Simulation summary

## Ta2NbPt3Al6 (space group Cmmm)
HISS results
remark: doubtful: the cell and its end members may not have kept one structure
energy of mixing from NbPtAl2 and TaPtAl2 in the P4/mmm structure: 0.675 meV/atom